First-principles data

1. BaCo2Ga5 in Immm, (010) surface, 17.2 Å film: hybrid DFT (HSE06) calculated band gap 0.0 eV
2. Gd₅As₂O₁₀Cl in C2/m: DFT (r2SCAN) nearest neighbours (As–O) 1.76 Å, nearest neighbours (Gd–O) 2.23 Å, nearest neighbours (As–Cl) 3.14 Å
3. Li2NiSnO4 in I-4m2: r²SCAN+U net moment 0.0 μB per atom
4. CrTlNa₂Br₆ in R3: r²SCAN+U+rVV10 hole mass (in the ab plane) 2.8 m_e, hole mass (along c) 4.1 m_e
5. Pt₃Hf₂ in I4/mmm, (001) facet, terminated by Pt over Hf: DFT (r2SCAN) outer atoms move out from slab middle (Pt) 0.01 Å
6. InGaP₂(112) [P4̄m2] [zincblende (110)] on SiGe(110) [F4̄3m], fit 2: hybrid DFT (HSE06) (remark: not checked against measurements) valence offset (film less substrate) -0.65 eV, conduction offset (film less substrate) 0.13 eV
7. RuW₃V₂ in I4₁/amd: DFT (r2SCAN) states at Fermi level with spin-orbit coupling 0.62 per eV per atom, cohesive energy with spin-orbit coupling 6.45 eV/atom
8. omega-Zr in P6/mmm, dilute Mg solute: DFT (r2SCAN) (remark: it replaces Zr) heat of solution from its element 0.20 eV, heat of solution at saturation 0.25 eV, change of volume -4.6 Å³ per solute atom